Calculated properties

With r²SCAN with independent particles and HSE06's gap, at long wavelengths, we obtain for LiCuP2N4 (space group I-4) (gap: HSE06, wavelength: 589, thickness: 500) a long-wave refractive index by independent particles of 2.14 and a long-wave birefringence by independent particles of 0.003.
With DFT-PBEsol, we obtain for NiPd₂Sc (space group P4/mmm, tetragonal) (spins ferromagnetic) a net moment of 0.05 μB per atom.
With r²SCAN+rVV10, we obtain for GaCoBa (space group P4/nmm, tetragonal) a reflectance (450 nm) of 37 %, a reflectance (550 nm) of 46 %, a reflectance (633 nm) of 44 % and a reflectance (650 nm) of 45 %.
Calculations on Sr₂OPo (space group P4/nmm, tetragonal) with GAM yield a lowest optical phonon at the zone centre (negative if imaginary) of 38.15 cm⁻¹, a mean electronic relative permittivity of 6.031, a long-wavelength refractive index (mean over directions) of 2.456 and a birefringence (extraordinary less ordinary index) of -0.176.
With DFT-r2SCAN, we obtain for a (110) slab of VAlO₄ (space group C222₁, orthorhombic) (outermost layer O, subsurface AlVO₂, from the bulk band edges) a surface electron affinity of 5.01 eV.
Calculations on Tl₂Te₃O₇ (space group P-1, triclinic) with r²SCAN+rVV10 yield a density of 7.12 g/cm³, an energy above competing phases of 3 meV/atom and a cohesive energy of 3.76 eV/atom.
With HSE06+SOC, we obtain for holes in Zr2Ni2AlBi (space group I-42d) a Seebeck coefficient at 300 K (doping 1e+18 per cm³) of 657 μV/K, a Seebeck coefficient at 300 K (doping 1e+19 per cm³) of 460 μV/K, a Seebeck coefficient at 300 K (doping 1e+20 per cm³) of 269 μV/K and a Seebeck coefficient at 300 K (doping 1e+21 per cm³) of 116 μV/K.
With r²SCAN+rVV10, we obtain for Sb₂S₃ (100) [Pnma] covered by Si₃N₄ (10-10) [P31c] a work of separation of 1.10 J/m², a shortest distance across of 2.04 Å and an interface dipole of 0.40 eV.
With r²SCAN+rVV10, we obtain for Zn₃La₄Sb₈ (space group I-42m, tetragonal) a states at the Fermi level of 0.21 per eV per atom.
Calculations on GaRuFe₂C (space group P4/mmm, tetragonal) with DFT-r2SCAN yield an energy of formation of 0.04 eV per atom.
Calculations on Zr3Cu4Ge2 (space group P-62m) with DFT-r2SCAN yield a mean Bader basin volume (Zr) of 14.5 Å³, a mean Bader basin volume (Cu) of 14.5 Å³ and a mean Bader basin volume (Ge) of 20.3 Å³.
Calculations on Nb₃B₄ (space group Immm, orthorhombic) (+1.5% shear strain between [010] and [100]) with DFT-r2SCAN yield a density of states within about 0.2 eV of the Fermi level of 0.278 states/eV per atom, an energy relative to the unstrained cell of 1.851 meV/atom and a shear stress of 3.786 GPa.
With DFT-r2SCAN, we obtain for K2Y4Cu4Se9 (space group C2/m) a shear modulus of 29.8 GPa, a Young's modulus of 74.7 GPa, a Poisson ratio of 0.25, a density of 5.11 g/cm³, a hydrostatic bulk modulus of 49.8 GPa and a universal anisotropy index of 0.23.
With r²SCAN+rVV10, we obtain for W (100) [Im-3m] covered by ZrSiS (001) [P4/nmm] a work of separation of 2.59 J/m², a shortest distance across of 2.33 Å and a contact potential of 0.45 eV.
With r²SCAN+rVV10, we obtain for GdTaO₄ (001) [P2/c] covered by Bi₂O₃ (010) [P2₁/c] a work of separation of 0.859 J/m², a shortest distance across of 2.00 Å and an interface dipole of -1.41 eV.
Calculations on PtRh₅Mo₂ (space group Amm2, orthorhombic) with DFT-r2SCAN yield a colour CIELAB (L*) of 86, a colour CIELAB (a*) of 0.00, a colour CIELAB (b*) of -4 and a colour CIELAB (C*) of 4.
Calculations on Y₂Ge₂O₇ (space group P4₃2₁2, tetragonal) with DFT-r2SCAN yield a powder d of 0.00 pm/V and a largest d with pump and harmonic polarised alike of 0.00 pm/V.
Calculations on RuCr₂Nb₃ (space group P4/mmm, tetragonal) with DFT-r2SCAN yield a density of 8.85 g/cm³.
Calculations on Zn₇Sr₂ (space group R-3m, rhombohedral) with DFT-r2SCAN yield a unscreened plasma energy of free electrons of 4.23 eV, a least unscreened plasma energy over polarisations of 3.13 eV, a lowest plasmon of 11.29 eV, a plasmonic quality −ε1/ε2 at 633 nm of 0.86, a sunlight absorbed by an opaque piece of 28 % and a daylight through a 10 nm film of 26 %.
With r²SCAN+rVV10+SOC, we obtain for In₃Hg₂Ag₃Te₈ (space group P-4, tetragonal) (remark: doubtful: it includes the strain energy of another functional's geometry) an energy of formation of -0.28 eV per atom.
Calculations on C₁₂H₉Cl₂N₅OZn₂ (space group C2/c, monoclinic) with r²SCAN+rVV10 yield an elastic constant (C44) of 4.7 GPa, an elastic constant (C55) of 10.2 GPa, an elastic constant (C66) of 2.8 GPa, an elastic constant (C15) of -3.7 GPa, an elastic constant (C25) of -2.7 GPa and an elastic constant (C35) of -25.0 GPa.
Calculations on Fm-3m NdSb(100) on F-43m InAs(110) with r²SCAN+rVV10 (remark: this method failed a lab check: work of separation) yield a work of separation of 0.52 J/m².
Calculations on Zr2ZnAs (space group Amm2) with DFT-r2SCAN yield a unscreened plasma energy of free electrons of 3.67 eV, a least unscreened plasma energy over polarisations of 3.12 eV, a lowest plasmon of 17.43 eV, a sunlight absorbed by an opaque piece of 51 %, a daylight through a 10 nm film of 33 % and a width of hyperbolic range of 0.00 eV.
Calculations on C2N2 (space group Pbca) (-1% biaxial strain in the (001) plane) with HSE06+D3 yield a theoretical band gap of 6.28 eV.
Calculations on Sn₂CuCa₈ (space group C2/m, monoclinic) with DFT-r2SCAN yield a width of hyperbolic range of 0.00 eV and a mean interband ε2 from 800 to 2500 nm of 24.
Calculations on HgCdS₂ (space group R3m, rhombohedral) (+1.5% biaxial strain in the (10-10) plane) with DFT-r2SCAN yield an energy relative to the unstrained cell of 2.665 meV/atom and a mean in-plane stress, positive in tension of 1.113 GPa.
With DFT-r2SCAN, we obtain for Cu₄PtNiLa₂ (space group Pc, monoclinic) (2 + 2 superlattice) a density of states within about 0.4 eV of the Fermi level of 0.490 states/eV per atom.
With DFT-r2SCAN, we obtain for IrRuCoTa (space group Pmmm, orthorhombic) a shear modulus of 139 GPa, a Young's modulus of 356 GPa, a Poisson ratio of 0.28, a density of 15.9 g/cm³, a hydrostatic bulk modulus of 267 GPa and a universal anisotropy index of 0.99.
Calculations on InMoO3 (space group R3c) with r²SCAN+U yield a volume of 12.5 Å³ per atom.
With DFT-HSE06, we obtain for Sb_Se (next to 4 Hg) in Hg₃MgSe₂Te₂ (space group Pmm2, orthorhombic) (1 in 8) a substitution energy of 1.47 eV.
With DFT-HSE06, we obtain for Ti(0001)/4H-SiC(0001) contact with P substituted for Si at the interface (3.05×10¹⁴ per cm²) (remark: the cell has a built-in field; a lone dopant may differ; an idealized interface; the same calculation in r2SCAN failed its lab check on Si and Ge) an electron barrier of 0.66 eV and a hole barrier of 2.48 eV.
With HSE06+SOC, we obtain for positive charge carriers (holes) in Cu₂YLaO₂Te₂ (space group P4mm, tetragonal) a highest power factor over relaxation time (300 K) of 6.1 ×10¹⁰ W/(m K² s), a highest power factor over relaxation time (600 K) of 22 ×10¹⁰ W/(m K² s) and a highest power factor over relaxation time (900 K) of 40 ×10¹⁰ W/(m K² s).